DFT results

Calculations on FeNi2PtN (space group #123) with r²SCAN yield a net spin moment of 0.9 μB/atom. Calculations on the (210) surface of rock-salt CsF (space group Fm-3m) (ending in half a plane of CsF over CsF) with r²SCAN yield a surface energy of 0.2 J m-2. Calculations on HfMoSi4 (space group P4/mmm) with r²SCAN yield an a of 3.221 angstrom and a c lattice constant of 8.436 angstrom. With r²SCAN, we obtain for ordered Hf0.5Ti0.5N (space group #166) an E_f of -1.9 eV atom⁻¹. With r2SCAN+rVV10, we obtain for Sr2ScInTe5 (space group #36) a second-order elastic constant C11 of 75.4 GPa, a second-order elastic constant C12 of 18.3 GPa, a second-order elastic constant C13 of 25.6 GPa, a second-order elastic constant C22 of 54.9 GPa, a second-order elastic constant C23 of 26.3 GPa and a second-order elastic constant C33 of 53.1 GPa. With r2SCAN+rVV10 with HSE06 band edges, we obtain for a La-for-Hg substitution in ordered Hg0.5Cd0.5Se0.5S0.5 (space group #160) (in the growth limit that most favours this defect) an energy of formation for net charge +1 with the electron chemical potential at the VBM of 0.93 eV and an energy of formation for net charge 0 with the electron chemical potential at the VBM of 1.62 eV. Calculations on Ta5Ga3 (space group #140) with r²SCAN yield an electron occupation of the 5d subshell per tantalum atom of 4.0, a Ta 5d-band center vs. EF (occupied states) of -1.98 eV, an electron occupation of the 4s subshell per gallium atom of 1.0, a Ga 4s-band center vs. EF (occupied states) of -7.22 eV, an electron occupation of the 4p subshell per gallium atom of 2.4 and a Ga 4p-band center vs. EF (occupied states) of -3.05 eV. With HSE06 with spin–orbit coupling, we obtain for In0.25Ga0.75N/In0.0625Al0.3125Ga0.625N on GaN(10−10) (remark: this method failed a lab check: barrier for holes) a VBM of In0.25Ga0.75N relative to In0.0625Al0.3125Ga0.625N of 0.254 eV. With r²SCAN, we obtain for a statistically disordered mixed crystal of Nb1.167V3.833Se4 (space group #87) an E_f of -0.8 eV atom⁻¹. With PBEsol, we obtain for YZrAu2Ge2 (space group #156) a lowest ω_opt(Γ) (< 0 if imaginary) of 48.53 1/cm. With WC, we obtain for ordered Sc4ZrZn0.5Hg0.5 (space group #139) (uniaxial strain ε = +2% along [110]) a DOS within ~0.4 eV of EF of 1.438 states/eV per atom. Calculations on Rb2CeInBr6 (space group #14) with r2SCAN+U yield a shortest Ce–Br bond length of 2.91 angstrom, a shortest In–Br bond length of 3.23 angstrom and a shortest Rb–Br bond length of 3.44 angstrom. With r²SCAN, we obtain for Ca2NbWN5 (space group #36) (at T = 600 K) a phonon thermal conductivity along the a axis of 4.5 W/m·K, a b-axis lattice thermal conductivity of 1.4 W/m·K and a lattice thermal conductivity κl in the c direction of 1.7 W/m·K. With r²SCAN, we obtain for SrIn2O4 (space group #227) (at T = 600 K) a frequency below which phonons contribute 50% of κL of 47 1/cm and a frequency below which phonons contribute 90% of κL of 160 1/cm. Calculations on CuAl3P2Te2 (space group #115) with HSE06 yield a crystallographic density Dx of 4.026 g/cm³, a mean distance to the closest neighbouring atom of 2.465 angstrom, an a of 4.038 angstrom, a c lattice constant of 11.68 angstrom and an average of the 4 shortest interatomic distances from the Te site of 2.582 angstrom. With rev-vdW-DF2, we obtain for ordered SnSe0.5Te0.5 (space group #8) (uniaxially strained by +1% along [100], zero transverse strain) a strain-induced change in total energy of 0.461 meV/atom and a σ_uniaxial (tensile > 0) of 0.519 GPa.